Calculated properties

Task: estimate the r²SCAN result for La2NiAg (P4/mmm).
Answer: ωp 4.76 eV, Fermi-surface rms average of vF 4.31 ×10⁵ m/s, λ × ρ0 10.2 ×10⁻¹⁶ Ω m², lowest Drude plasma frequency 4.65 eV, highest plasma frequency ωp in any direction 4.81 eV and ρλ product along the best axis 9.86 ×10⁻¹⁶ Ω m²

Task: estimate the r²SCAN result for PdIn6 (P4/mmm).
Answer: ωp 7.50 eV, Fermi-surface rms average of vF 10.9 ×10⁵ m/s, λ × ρ0 10.0 ×10⁻¹⁶ Ω m², lowest Drude plasma frequency 6.93 eV, highest plasma frequency ωp in any direction 7.77 eV and ρλ product along the best axis 9.51 ×10⁻¹⁶ Ω m²

Task: estimate the r²SCAN result for Sc2Se (P63/mmc).
Answer: ωp 2.25 eV, Fermi-surface rms average of vF 2.43 ×10⁵ m/s, λ × ρ0 25.8 ×10⁻¹⁶ Ω m², lowest Drude plasma frequency 2.12 eV, highest plasma frequency ωp in any direction 2.31 eV and ρλ product along the best axis 22.8 ×10⁻¹⁶ Ω m²

Q: What does r²SCAN give for monoclinic iron germanide?
A: The ωp is 4.48 eV, the Fermi-surface rms average of vF is 4.96 ×10⁵ m/s, the λ × ρ0 is 13.5 ×10⁻¹⁶ Ω m², the lowest Drude plasma frequency is 3.10 eV, the highest plasma frequency ωp in any direction is 5.77 eV and the ρλ product along the best axis is 8.59 ×10⁻¹⁶ Ω m².

Q: What does r²SCAN give for Ba2MgAg4In3 (P-4m2)?
A: The ωp is 4.03 eV, the Fermi-surface rms average of vF is 4.86 ×10⁵ m/s, the λ × ρ0 is 15.9 ×10⁻¹⁶ Ω m², the lowest Drude plasma frequency is 3.73 eV, the highest plasma frequency ωp in any direction is 4.17 eV and the ρλ product along the best axis is 14.1 ×10⁻¹⁶ Ω m².

Q: What does r²SCAN give for ScZr5Al6 (Immm)?
A: The ωp is 3.95 eV, the Fermi-surface rms average of vF is 4.11 ×10⁵ m/s, the λ × ρ0 is 13.9 ×10⁻¹⁶ Ω m², the lowest Drude plasma frequency is 3.51 eV, the highest plasma frequency ωp in any direction is 4.29 eV and the ρλ product along the best axis is 11.9 ×10⁻¹⁶ Ω m².

Q: What does r²SCAN give for RbLi4Ag3Cl12 (Im-3)?
A: The ωp is 0.29 eV, the Fermi-surface rms average of vF is 0.25 ×10⁵ m/s, the λ × ρ0 is 156 ×10⁻¹⁶ Ω m² and the spin polarisation of the current is 100 %.

Q: What does r²SCAN give for Sc4FePt3 (P4/mmm)?
A: The ωp is 5.66 eV, the Fermi-surface rms average of vF is 5.59 ×10⁵ m/s, the λ × ρ0 is 9.96 ×10⁻¹⁶ Ω m², the lowest Drude plasma frequency is 4.72 eV, the highest plasma frequency ωp in any direction is 6.08 eV and the ρλ product along the best axis is 8.18 ×10⁻¹⁶ Ω m².